First-principles data

[PBEsol] AlGaPSb (#6): cell volume V = 193.5 Å³, number of atoms in the cell = 8
[PET-OMat-S (machine-learned potential)] MoPdGe₂ (#4): cell volume V (Z = 2) = 125.7 Å³